{"formula": "Sm3Ga5O12 garnet", "xc": "r²SCAN", "enthalpy of formation [eV atom⁻¹]": -2.8}
{"formula": "NpOF3", "sg": "C2/m, No. 12", "xc": "r2SCAN+rVV10 shifted to the HSE06 gap", "threshold energy for direct absorption of 1 per micrometer [eV]": 3.80, "theoretical absorption onset relative to the band gap [eV]": 0.14, "direct contribution to the absorption coefficient at 589 nm [per μm]": 0.00, "ideal solar cell efficiency η (thickness L = 0.5 μm, direct absorption) [%]": 0.3}
{"formula": "La5PtSb2", "sg": "Pbam", "xc": "r2SCAN+rVV10", "single-crystal elastic constant C11 [GPa]": 68.0, "single-crystal elastic constant C12 [GPa]": 32.2, "single-crystal elastic constant C13 [GPa]": 46.9, "single-crystal elastic constant C22 [GPa]": 89.9, "single-crystal elastic constant C23 [GPa]": 46.0, "single-crystal elastic constant C33 [GPa]": 94.8}
{"formula": "Sr2Pd6ZnSi", "sg": "C2/m, No. 12", "xc": "r²SCAN", "wavelength of the dip in reflectivity [nm]": 740, "reflectance at the dip [%]": 47}
{"formula": "BaMg2Pt2", "sg": "I4/mmm, No. 139", "xc": "r²SCAN", "average interband ε₂ between 800 and 2500 nm": 28}
{"formula": "C35H27N3O2", "sg": "C2, No. 5", "xc": "r2SCAN+rVV10", "energy above the convex hull [meV atom⁻¹]": 208, "E_coh [eV atom⁻¹]": 5.29, "volumetric mass density [g/cm³]": 1.34}
{"formula": "CdGa4Sb4Se", "sg": "R3m, No. 160", "xc": "r2SCAN+rVV10 and r2SCAN", "average high-frequency dielectric constant ε_∞": 13.18}
{"formula": "Li3BS3", "sg": "Pnma", "case": "interstitial S, in the growth that favours it most", "xc": "r2SCAN with HSE06 band edges", "defect formation energy with E_F halfway between the VBM and CBM [eV]": 0.83}
{"formula": "Y4Bi2Sb", "sg": "I-42d, No. 122", "xc": "r2SCAN+rVV10", "electric field gradient V_zz at Y [×10²¹ V/m²]": 0.57, "Y-site field-gradient asymmetry parameter": 0.87, "electric field gradient V_zz at Bi [×10²¹ V/m²]": 16.4, "Bi-site field-gradient asymmetry parameter": 0.23, "size of the Bi NMR quadrupolar coupling C_Q [MHz]": 168, "max. NQR freq. (Bi) [MHz]": 27.8}
{"formula": "Rb2S5 (001) surface", "sg": "P2_12_12_1, No. 19", "case": "S-terminated, with RbS beneath", "xc": "r2SCAN+rVV10", "mean in-plane tensile surface stress [N/m]": 0.1}
{"formula": "Ca2BiVO6", "sg": "Cmc2_1, No. 36", "xc": "r²SCAN", "powder d_eff [pm/V]": 1.88, "largest nonlinear optical coefficient d with fundamental and second harmonic polarised in the same direction [pm/V]": 3.98, "Miller's delta [pm/V]": 0.081}
{"formula": "Sc2AlF9", "sg": "P-3m1, No. 164", "xc": "r2SCAN shifted to the HSE06 gap", "long-wavelength refractive index": 1.40, "electronic dielectric constant": 1.96, "real part of the complex refractive index at 589 nm": 1.41, "long-wavelength birefringence": 0.003, "birefringence (λ = 589 nm)": 0.003, "Abbe's number": 86}
{"formula": "BaRhBi3", "sg": "I4mm, No. 107", "xc": "r2SCAN+rVV10", "density of states at the Fermi level with spin-orbit coupling [per eV per atom]": 0.66}
{"formula": "C7H8ClNO6", "sg": "P-1, No. 2", "xc": "HSE", "theoretical band gap E_g [eV]": 4.6}
{"formula": "Sr4AlRuO8", "sg": "Cmmm, No. 65", "case": "T = 600 K", "xc": "r²SCAN", "cutoff frequency for 50% of the phonon heat transport [cm^-1]": 72, "cutoff frequency for 90% of the phonon heat transport [cm^-1]": 355}
{"formula": "PdP2O6", "sg": "C2/c", "case": "Pd vacancy, in the growth that favours it most", "xc": "r2SCAN with HSE06 band edges", "remark": "The perfect crystal gains by a distortion that a defect or a carrier set off in another calculation, so it is probably unstable at 0 K, and these numbers are for the undistorted form", "charge-state 0 formation energy (E_F at the VB maximum) [eV]": 4.37, "charge-state -1 formation energy (E_F at the VB maximum) [eV]": 4.70, "charge-state -2 formation energy (E_F at the VB maximum) [eV]": 6.60}
{"formula": "Ti3Ni2Ga4", "sg": "C2/m, No. 12", "xc": "r²SCAN", "volume dependence of the magnetic moment, ∂ln m/∂ln V": 3.98, "inverse volume compressibility [GPa]": 137}
{"formula": "Pd4Au2Cu5", "sg": "C2/m", "case": "(001) surface, 11.6 Å film", "xc": "EAM (force field)", "E_surf [J/m2]": 1.7}
{"formula": "ScCuZn", "sg": "Amm2, No. 38", "xc": "r²SCAN", "optical absorption per unit volume of a small spherical particle in water between 400 and 700 nm [μm²/μm³]": 24, "optical absorption per unit volume of a small spherical particle in water between 700 and 1350 nm [μm²/μm³]": 4.7}
{"formula": "TaPtS2Te2", "sg": "P2/m, No. 10", "xc": "rSCAN", "density of states within about 0.2 eV of the Fermi energy [states/eV per atom]": 0.601}
{"formula": "Ta5Nb", "sg": "Cmmm, No. 65", "xc": "r²SCAN", "electric field gradient V_zz at Nb [×10²¹ V/m²]": -0.40, "Nb-site field-gradient asymmetry parameter": 0.18, "size of the Nb NMR quadrupolar coupling C_Q [MHz]": 3.07, "max. NQR freq. (Nb) [MHz]": 0.511}
{"formula": "Sc4Zr2In2ON", "sg": "I4/mmm, No. 139", "xc": "rMS-RPBEl", "theoretical band gap E_g [eV]": 0.0}
{"formula": "Ta2V", "sg": "P4/mmm", "xc": "AM05", "remark": "doubtful: it includes the strain energy of another functional's geometry", "enthalpy of formation [eV atom⁻¹]": 0.0}
{"formula": "double perovskite Nd2CoMnO6", "xc": "r2SCAN+U", "enthalpy of formation [eV atom⁻¹]": -2.8}